Calculated properties

compound; space group; system; functional; remark; result; lab value
SmIr2B2; Fddd; -; r2SCAN; 4f moments left out; net magnetic moment μ 0.00 μB/atom; -
KPS4Sr; Pnma; (0 1 0) surface plane, terminated by half a layer of S over KSrPS2, from the bulk band edges; HSE06; -; surface ionization energy 6.44 eV; -
CdZnS2; Pmn21; -; r2SCAN; -; "na 2.316; n (E ∥ b) 2.347; refractive index for light polarized along the c axis 2.333"; -
AgLa2Si2; P4/mbm; -; r2SCAN; -; density of states at the Fermi level 0.60 per eV per atom; -
Ca2Ge2O10TiZr; P-1; electron carriers; HSE06 with spin–orbit coupling; -; "S (900 K, doping 1e+18 cm⁻³) -771 μV K⁻¹; S (900 K, doping 1e+19 cm⁻³) -572 μV K⁻¹; S (900 K, doping 1e+20 cm⁻³) -375 μV K⁻¹; S (900 K, doping 1e+21 cm⁻³) -184 μV K⁻¹"; -
glassy Hf-La-O (cation ratio Hf:La = 57:43); -; -; r²SCAN+rVV10; a learned potential made the glass; "harmonic specific heat at 100 K 0.137 J/g·K; harmonic specific heat at 150 K 0.196 J/g·K; harmonic specific heat at 200 K 0.239 J/g·K; harmonic specific heat at 250 K 0.270 J/g·K; harmonic specific heat at room temperature 0.292 J/g·K; harmonic specific heat at 400 K 0.319 J/g·K"; -
AgO8Re2; P-1; -; r²SCAN+rVV10; -; "CB effective mass mn* within the layers 11 m0; electron density-of-states effective mass 11 m0; effective density of states in the conduction band at room temperature 9.1e+20 per cm³; energy offset of the next same-spin conduction band 2.65 eV; separation between the spin-up and spin-down conduction band minima 2.70 eV; hole mass 6.1 m0"; -
wurtzite AlN; P63mc; Be on Al's site next to Ga on Al's site; HSE06; -; "total magnetic moment in charge state 0 1 μ_B; total magnetic moment in charge state -1 0 μ_B"; -
CdGaSSb; Pmn2_1; temperature: 900, bands: hse06, carriers: electrons, doping: 19; AMSET without the carriers' screening of phonons (r²SCAN's bands fitted to HSE06's, with spin-orbit coupling); -; AMSET thermopower at n = 10¹⁹ cm⁻³ and T = 900 K -173 μV K⁻¹; -
MgFe2O5; Cmcm; -; r²SCAN+U; without LO-TO splitting; highest Γ-point phonon frequency 718 cm^-1; -
Lu5Ir2; C2/c; -; r2SCAN; -; worst-axis resistivity scaling figure of merit ρ0 × λ 46.1 ×10⁻¹⁶ Ω m²; -
CO2Zr6; P-31m; (10-10) surface plane, slab thickness = 4.9 Å; LDA; doubtful: it includes the strain energy of another functional's geometry; surface energy σ 1.83 J m⁻²; -
S3Se3Sn2Zn4; Cm; -; BLYP; -; calculated band-gap energy 0.99 eV; -
cubic TiN (100) on tetragonal ZnSnAs2 (100); -; -; r²SCAN+rVV10 with HSE06 band edges; this method failed a lab check: a barrier's change between two metals on one substrate; "n-SBH 0.113 eV; p-SBH 0.530 eV"; -
AgAsS2; C2/c; -; r2SCAN; -; "energy above the convex hull 41 meV/atom; E_coh per atom 3.05 eV/atom; theoretical density 4.97 g cm⁻³"; AgAsS2 (smithite, C2/c): density 4.88 g/cm³ (directly measured on mineral)
AsTe5Zr4; C2/m; -; r²SCAN+rVV10; -; "reflectance at a wavelength of 450 nm 30 %; reflectance at a wavelength of 550 nm 40 %; reflectance at a wavelength of 633 nm 48 %; reflectance at a wavelength of 650 nm 49 %"; -
AgAs3La2Pd4; P-4m2; -; r2SCAN; -; "electric field gradient Vzz at La 1.56 ×10²¹ V/m²; asymmetry parameter η of the La EFG tensor 0.28; La quadrupolar coupling magnitude 7.77 MHz; highest-frequency La NQR line 1.65 MHz; electric field gradient Vzz at Ag 6.43 ×10²¹ V/m²; asymmetry parameter η of the Ag EFG tensor 0.00"; -
Cs2AgLuF6; Fm-3m; -; r2SCAN; -; ΔHf -3.21 eV/atom; -
Ca2LaAl9; R-3m; -; r2SCAN; -; "real part of the dielectric function at 633 nm -14; imaginary dielectric function ε2(633 nm) 26"; -
Ag4MgZn8; Pmm2; -; r2SCAN; -; "width of the hyperbolic region 0.00 eV; average interband dielectric loss factor ε″ over the 800–2500 nm band 46"; -
HfSe6Zr5; P-62m; -; HSE06; -; ΔHf -1.14 eV/atom; -
Ba16Hf15O48Si; Fm-3m; spin polarization neglected; HSE06; -; calculated band-gap energy 5.09 eV; -
CaCl6CrCs; P312; -; r²SCAN+U+rVV10; -; ΔHf -2.04 eV/atom; -
CaSe3TeZn3; R3m; -; PBE0; -; calculated band-gap energy 2.40 eV; -
FrLiZnPo2; I-4m2; -; r²SCAN+rVV10; -; "Li–Po nearest-neighbor distance 2.82 angstrom; Zn–Po nearest-neighbor distance 2.82 angstrom; Fr–Po nearest-neighbor distance 4.02 angstrom"; -
P-1 CaGe2O5(100) on R3m Sb2TeSe2(0001); -; -; r²SCAN+rVV10 with HSE06 band edges; -; "valence-band offset (film minus the substrate) -3.50 eV; conduction-band offset (film minus the substrate) 0.668 eV"; -
MoS3SeW; P3m1; -; r²SCAN+rVV10 shifted to the HSE06 gap; -; "calculated absorption threshold measured from the band-gap energy 0.87 eV; threshold energy for direct absorption of 10 per micrometer 2.11 eV; optical absorption coefficient for vertical transitions at a wavelength of 589 nm 9.6 per μm; ideal PCE at 0.5 μm absorber thickness (direct transitions only) 12.3 %"; -
Ac2Al4Cd3Mg; C222; spin-orbit: if heavy; the Boltzmann equation for a metal (r²SCAN, scaled by Ziman's formula, with PBEsol's spin-orbit correction); -; electrical resistivity due to phonon scattering at 77 K in the Ziman approximation, using r2SCAN with any correction for spin-orbit interaction 2.74 μΩ-cm; -
BaZn2Si2O7; Cmcm; neutral Si vacancy, Si-rich; r2SCAN; -; net magnetic moment change Δμ 0.0 μ_B; -
O4Pb2Pt; Pbam; -; r2SCAN; -; "hole mass parallel to the c-axis 1.5 m0; hole eff. mass (b direction) 1.6 m0; a-axis hole mass mh,a 2.6 m0"; -
TiVO4; Pmn21; -; r²SCAN+U and HSE06; signs depend on the cell's orientation; "piezoelectric coefficient d15 -18.8 pC/N; piezoelectric coefficient d24 -0.3 pC/N; piezoelectric coefficient d31 -2.3 pC/N; piezoelectric coefficient d32 -1.7 pC/N; piezoelectric coefficient d33 2.3 pC/N"; -
IrSr2; Fm-3m; -; OFR2; -; volume per atom 30.6 Å3/atom; -